DFT results

Pd7Y (Fm-3m)
functional: r²SCAN
volume of the unit cell (32 atoms): 511.2 Å³

ZnHoAsO (P4/nmm)
functional: r²SCAN+rVV10
volume of the unit cell (Z = 2): 133.8 Å³
volume per atom: 16.72 Å³